First-principles data

DFT (r2SCAN) gives BaCaPd$_2$In$_4$ in Amm2 an E$_{hull}$ of 27 meV atom⁻¹, an E$_{coh}$ of 3.41 eV/atom, a DOS at the Fermi level of 0.33 per eV per atom, a bare Sommerfeld coefficient of 6.24 mJ/(mol K²) and a calculated density of 7.13 g/cm³.
r2SCAN+rVV10 gives Pb$_3$Sn$_4$S$_8$ in C2/m an E$_{hull}$ of 76 meV atom⁻¹, an E$_{coh}$ of 3.70 eV/atom, a DOS at the Fermi level of 0.019 per eV per atom, a bare Sommerfeld coefficient of 0.6 mJ/(mol K²), a calculated density of 5.68 g/cm³ and a formation energy with SOC of -0.459 eV/atom.
DFT (r2SCAN) gives Mg$_8$Zn$_3$Ga$_2$ in Cmmm an E$_{hull}$ of 78 meV atom⁻¹, an E$_{coh}$ of 1.89 eV/atom, a DOS at the Fermi level of 0.35 per eV per atom, a bare Sommerfeld coefficient of 10.7 mJ/(mol K²) and a calculated density of 3.27 g/cm³.
DFT (r2SCAN) predicts that BaZn2Ge2 in I4/mmm has an E$_{hull}$ of 0.0 meV atom⁻¹, an E$_{coh}$ of 2.99 eV/atom, a DOS at the Fermi level of 0.16 per eV per atom, a bare Sommerfeld coefficient of 1.85 mJ/(mol K²) and a calculated density of 6.35 g/cm³.
DFT (r2SCAN) predicts that FeNiGa2 in P4/mmm has an E$_{hull}$ of 112 meV atom⁻¹, an E$_{coh}$ of 3.95 eV/atom, a DOS at the Fermi level of 0.44 per eV per atom, a bare Sommerfeld coefficient of 4.16 mJ/(mol K²) and a calculated density of 8.47 g/cm³.
r2SCAN+rVV10 predicts that Na3Eu3GaSb4 in P63mc has an E$_{hull}$ of 0.0 meV atom⁻¹, an E$_{coh}$ of 3.13 eV/atom, a DOS at the Fermi level of 0.10 per eV per atom, a bare Sommerfeld coefficient of 2.8 mJ/(mol K²), a calculated density of 5.31 g/cm³ and a formation energy with SOC of -0.875 eV/atom.
DFT (r2SCAN) gives CrMnRuSb in F-43m an E$_{hull}$ of 84 meV atom⁻¹, an E$_{coh}$ of 3.99 eV/atom, a DOS at the Fermi level of 0.68 per eV per atom, a bare Sommerfeld coefficient of 6.44 mJ/(mol K²), a calculated density of 8.94 g/cm³ and a formation energy with SOC of -0.097 eV/atom.
DFT (r2SCAN) predicts that ZrIrSn in P-62c has an E$_{hull}$ of 0.0 meV atom⁻¹, an E$_{coh}$ of 6.19 eV/atom, a DOS at the Fermi level of 0.42 per eV per atom, a bare Sommerfeld coefficient of 2.97 mJ/(mol K²), a calculated density of 11.59 g/cm³ and a formation energy with SOC of -0.827 eV/atom.
DFT (r2SCAN) predicts that Zr3Rh2PdZnAl2 in Amm2 has an E$_{hull}$ of 1 meV atom⁻¹, an E$_{coh}$ of 5.35 eV/atom, a DOS at the Fermi level of 0.51 per eV per atom, a bare Sommerfeld coefficient of 10.71 mJ/(mol K²) and a calculated density of 7.59 g/cm³.
DFT (r2SCAN) predicts that Ca$_2$Os$_2$Si$_2$C in C2/m has an E$_{hull}$ of 0.0 meV atom⁻¹, an E$_{coh}$ of 5.91 eV/atom, a DOS at the Fermi level of 0.36 per eV per atom, a bare Sommerfeld coefficient of 5.88 mJ/(mol K²), a calculated density of 7.21 g/cm³ and a formation energy with SOC of -0.565 eV/atom.
DFT (r2SCAN) predicts that TiPdAgIn in F-43m has an E$_{hull}$ of 50 meV atom⁻¹, an E$_{coh}$ of 3.84 eV/atom, a DOS at the Fermi level of 0.51 per eV per atom, a bare Sommerfeld coefficient of 4.76 mJ/(mol K²) and a calculated density of 9.16 g/cm³.
DFT (r2SCAN) gives ScRhPt2 in P4/mmm an E$_{hull}$ of 0.0 meV atom⁻¹, an E$_{coh}$ of 6.19 eV/atom, a DOS at the Fermi level of 0.77 per eV per atom, a bare Sommerfeld coefficient of 7.28 mJ/(mol K²), a calculated density of 14.51 g/cm³ and a formation energy with SOC of -0.966 eV/atom.